We ran r2SCAN meta-GGA on Nb11W5 in Pm-3m and found that its DOS at the Fermi level (SOC included) is 1.00 per eV per atom and its cohesive energy with SOC is 6.75 eV atom⁻¹.
We ran r2SCAN meta-GGA on YCuSn in P6₃/mmc and found that its DOS at the Fermi level (SOC included) is 0.28 per eV per atom.
When Pd₆Cu₃Sn in P2₁/m is calculated with r2SCAN meta-GGA, the DOS at the Fermi level (SOC included) is 0.34 per eV per atom.
When Sc₄Sb₂PS in P2/m is calculated with r2SCAN meta-GGA, the DOS at the Fermi level (SOC included) is 0.32 per eV per atom.
When Ag₈AuZn₂ in C2/m is calculated with r2SCAN meta-GGA, the DOS at the Fermi level (SOC included) is 0.25 per eV per atom.
We ran r2SCAN meta-GGA on MoRh₅Pt₂ in Pbam and found that its DOS at the Fermi level (SOC included) is 1.00 per eV per atom.
When LiNbOsAl in F4̄3m is calculated with r2SCAN meta-GGA, the DOS at the Fermi level (SOC included) is 0.68 per eV per atom and the cohesive energy with SOC is 5.24 eV atom⁻¹.
We ran r2SCAN meta-GGA on V₆Au in R3̄ and found that its DOS at the Fermi level (SOC included) is 0.85 per eV per atom.
When CoSbTe in Pmn2₁ is calculated with r2SCAN meta-GGA, the DOS at the Fermi level (SOC included) is 0.22 per eV per atom.
When ordered HgSe₀.₈S₀.₂ in R3m is calculated with r2SCAN+rVV10, the DOS at the Fermi level (SOC included) is 0.00 per eV per atom.
We ran r2SCAN meta-GGA on Sc₂ZrIr in Cmcm and found that its DOS at the Fermi level (SOC included) is 0.84 per eV per atom and its cohesive energy with SOC is 5.58 eV atom⁻¹.
We ran r2SCAN+rVV10 on La₅AuSe₄ in Immm and found that its DOS at the Fermi level (SOC included) is 0.65 per eV per atom.
When Ta₂CuSi in Amm2 is calculated with r2SCAN meta-GGA, the DOS at the Fermi level (SOC included) is 0.40 per eV per atom and the cohesive energy with SOC is 6.26 eV atom⁻¹.
We ran r2SCAN meta-GGA on HfZrPd4In2 in P-6m2 and found that its DOS at the Fermi level (SOC included) is 0.58 per eV per atom.
When Zr₅Fe₂Bi in I4/mcm is calculated with r2SCAN meta-GGA, the DOS at the Fermi level (SOC included) is 0.77 per eV per atom.
We ran r2SCAN meta-GGA on Ti₇Nb₃Ga₃Sb₃ in P6̄2m and found that its DOS at the Fermi level (SOC included) is 0.61 per eV per atom.
When PtIrS₄ in C2/m is calculated with r2SCAN+rVV10, the DOS at the Fermi level (SOC included) is 0.36 per eV per atom and the cohesive energy with SOC is 4.54 eV atom⁻¹.
When Hf₄In₅Al₂ in P2/m is calculated with r2SCAN meta-GGA, the DOS at the Fermi level (SOC included) is 0.47 per eV per atom.
We ran r2SCAN meta-GGA on Y₅Rh₂Te in I4/mcm and found that its DOS at the Fermi level (SOC included) is 0.90 per eV per atom.
We ran r2SCAN meta-GGA on Pt2NiSi in Fmmm and found that its DOS at the Fermi level (SOC included) is 0.23 per eV per atom and its cohesive energy with SOC is 5.37 eV atom⁻¹.
When SbAsP₂ in R3m is calculated with r2SCAN+rVV10, the DOS at the Fermi level (SOC included) is 0.14 per eV per atom.
We ran r2SCAN meta-GGA on ScHf2Pd9 in P4/mmm and found that its DOS at the Fermi level (SOC included) is 0.13 per eV per atom.
When TaPd4Pt4 in I4/mmm is calculated with r2SCAN meta-GGA, the DOS at the Fermi level (SOC included) is 0.92 per eV per atom.
We ran r2SCAN meta-GGA on HfTiNi4Al2 in P4/mmm and found that its DOS at the Fermi level (SOC included) is 0.69 per eV per atom and its cohesive energy with SOC is 5.15 eV atom⁻¹.